Simulation summary

monoclinic Au$_2$ReCl$_6$ in #11 was studied in r²SCAN+rVV10, where its net moment equals 0.31 μB/atom.
monoclinic K$_2$Si$_2$O$_5$ in #9 was studied in r²SCAN+rVV10, where its volume equals 15.7 Å³/atom.
Within PBEsol, the (010) surface of monoclinic Ga$_5$AlP$_6$ in #8 (17.3-Å-thick slab) is found to have a surface ionization energy of 5.37 eV.
Within r2SCAN, Y3Mn2Co13 in Cmmm is found to have a density of 7.39 g/cm³, a cohesive energy of 4.56 eV/atom and a states at Fermi level of 0.78 per eV per atom.
cubic Li$_2$IrGa in #216 was studied in PBEsol, where its energy of formation equals -0.36 eV/atom.
Within r2SCAN, Mg9Sc2O9N2 in I4/mmm is found to have a net moment of 0.00 μB/atom.
PbZrS3 in Pnma was studied in r2SCAN, where its energy of formation equals -1.36 eV/atom.
A15 Nb3Si in Pm-3n was studied in PBE, where its density of states within about 0.2 eV of the Fermi level equals 1.290 states/eV per atom.
Within r2SCAN, KTaV2O8 in P-3m1 is found to have a density of 3.83 g/cm³ and a cohesive energy of 6.13 eV/atom.
Within r2SCAN, monoclinic BaNiAs in #14 is found to have a calculated least direct gap of 0.27 eV.
Within PBEsol+DMFT at 600 K, paramagnetic, cubic KNiCrF$_6$ in #216 (double counting: following, kelvin: 600) is found to have a paramagnet's gap by DMFT of 4.5 eV, a paramagnet's largest lasting local moment along one axis by DMFT of 2.9 μB and a largest instantaneous local moment along one axis by DMFT of 3.02 μB.
Within r²SCAN+rVV10, monoclinic Hf$_2$ClF$_7$ in #6 is found to have a lowest optical vibration of 50 cm⁻¹, a highest vibration at Γ, with the longitudinal shift of 663 cm⁻¹, a total width of the hyperbolic ranges of 310 cm⁻¹ and a lowest polar vibration of 97 cm⁻¹.
Within r2SCAN, orthorhombic PbHgF$_4$ in #70 is found to have a volume of 15.7 Å³/atom.
cubic CoNi$_3$Si$_8$ in #221 was studied in PET-OMAD-S (machine-learned potential), where its transverse speed of sound in a polycrystal equals 3.764 km/s and its elastic Debye temperature equals 535.6 K.
monoclinic AgF$_3$ in #15 (spin-paired calculation) was studied in r2SCAN, where its calculated least direct gap equals 0.13 eV.
tetragonal ThBeSi in #129 was studied in r²SCAN+rVV10, where its net moment equals 0.00 μB/atom.
Within G0W0@r²SCAN (with r²SCAN's spin-orbit coupling added), rhombohedral Tl$_3$InBrCl$_3$ in #160 is found to have a calculated least direct gap by G0W0 with spin-orbit coupling of 3.01 eV and a calculated excess of the least direct gap over the band gap by G0W0 with spin-orbit coupling of 0.22 eV.
Within r²SCAN+U, orthorhombic Mn$_2$O$_3$ in #73 is found to have a density of 4.95 g/cm³, an energy above competing phases of 6 meV/atom and a states at Fermi level of 0.11 per eV per atom. As measured, Mn2O3 (phase not stated) has a density of 4.8 g/cm³.
orthorhombic CsNa$_2$NiO$_3$ in #59 was studied in r2SCAN, where its density equals 4.00 g/cm³, its energy above competing phases equals 37 meV/atom and its cohesive energy equals 3.62 eV/atom.
cubic Laves phase LuAl$_2$ was studied in PBEsol, where its density equals 6.717 g/cm³, its mean distance to the nearest neighbour equals 2.871 Å, its lattice constant a equals 7.679 Å and its mean distance from the Al site to its 6 nearest neighbours equals 2.715 Å. In the lab, LuAl2 (Fd-3m) shows a density of 6.552 g/cm³ (X-ray density) and a = 7.742 Å (Cu2Mg type).
Within r2SCAN, SrPr3Ni4 in P21/m is found to have a volume of 23.3 Å³/atom.
triclinic Ni$_2$Mn$_5$O$_{12}$ in #2 was studied in PBE, where its calculated band gap equals 0.55 eV.
Within r²SCAN+rVV10, monoclinic Sb$_2$O$_2$(CO$_3$) in #9 is found to have an energy of formation of -1.38 eV/atom.
Within r2SCAN, hexagonal Zr$_6$RhTe$_2$ in #189 is found to have a net moment of 0.00 μB/atom.